Stillinger-Weber (force field) predicts that Hg3SSe2 (space group Cc) has a unit cell volume of 650.2 Å³ and a number of atoms in the cell of 24.
SevenNet-l3i5 (machine-learned potential) predicts that Ir3Au5 (space group P4/mmm) has a unit cell volume (8 atoms) of 134.1 Å³.